First-principles data

orthorhombic CrB, (111) surface plane, top layer B, then Cr / r²SCAN / Δz of surface B (positive away from the slab center) -0.02 Å
GeIrS3 (P21/m), (001) surface, ending in S over S and Ge / r2SCAN+rVV10 / Δz of surface S (positive away from the slab center) 0.02 Å
Rh2Al5 (P63/mmc), (0001) surface, ending in half a plane of Al over 3 Al / r²SCAN / Δz of surface Al (positive away from the slab center) -0.09 Å
MgCdZn2Te4 (I-42m), (102) surface, ending in MgCdZn2Te4 over MgCdZn2Te4 / r2SCAN+rVV10 / Δz of surface Te (positive away from the slab center) 0.19 Å / Δz of surface Zn (positive away from the slab center) -0.59 Å / Δz of surface Cd (positive away from the slab center) -0.55 Å / Δz of surface Mg (positive away from the slab center) -0.50 Å
hexagonal ReB2 (P63/mmc), (10-10) surface, ending in ReB2 over ReB2 / r²SCAN / Δz of surface Re (positive away from the slab center) -0.15 Å / Δz of surface B (positive away from the slab center) -0.15 Å
GdTl (P4/mmm), (001) surface plane, top layer half a plane of Gd, then Tl / r²SCAN / Δz of surface Gd (positive away from the slab center) -0.47 Å
ZrMn4Al (F-43m), (100) surface, ending in half a plane of Al over 2 Mn / r²SCAN / Δz of surface Al (positive away from the slab center) -0.27 Å
SiO2 (Cc), (010) surface plane, top layer O, then Si / r²SCAN / Δz of surface O (positive away from the slab center) -0.20 Å